Calculations on BaF6Mg2 [P-3m1] with DFT (PBEsol) yield a unit-cell volume (Z = 2) of 238.5 Å³ and a volume per atom of 13.25 Å³.
Calculations on ZnSnAs2 (zinc tin diarsenide) [R3m] with DFT-LDA yield a conventional cell volume (hexagonal axes) of 297.9 Å³, a number of formula units Z of 3 and a volume per atom of 24.82 Å³.